Simulation summary

antifluorite disodium telluride by r2SCAN+rVV10 -> bulk/shear modulus ratio 1.73, longitudinal elastic wave velocity (v_l) 3.54 km/s, shear wave velocity 2.02 km/s, average sound velocity 2.25 km/s, Debye temperature (Θ_D) 212 K, minimum phonon thermal conductivity 0.42 W m-1 K-1
clinopyroxene ZnSiO3 in C2/c by r²SCAN -> net spin moment 0.00 μ_B/atom
Mg₃PdAu₂ in P4/mmm by r²SCAN -> average volume of magnesium atoms by Bader partitioning 5.6 Å³, average volume of palladium atoms by Bader partitioning 26.7 Å³, average volume of gold atoms by Bader partitioning 28.9 Å³
La₂MgPtO₆ in R3̄ by r²SCAN -> B_0 163 GPa
FeIn₂PuO₈ in Cmmm by r2SCAN+U -> average volume of iron atoms by Bader partitioning 8.2 Å³, average volume of indium atoms by Bader partitioning 11.6 Å³, average volume of plutonium atoms by Bader partitioning 13.1 Å³, average volume of oxygen atoms by Bader partitioning 13.4 Å³
BaMg₃Ag in P6₃/mmc by r²SCAN -> volume 28.3 Å^3/atom
YMgCrS₄ in Imma, T = 300 K by r²SCAN -> lattice thermal conductivity (κ_l) along [100] 9.0 W m-1 K-1, LTC along the b-axis 9.2 W m-1 K-1, c-axis lattice thermal conductivity 8.1 W m-1 K-1
PtCu₂Au₆ in C2/m by r²SCAN -> spectral reflectance R(λ) at 450 nm 52 %, spectral reflectance R(λ) at 550 nm 58 %, spectral reflectance R(λ) at 633 nm 63 %, spectral reflectance R(λ) at 650 nm 65 %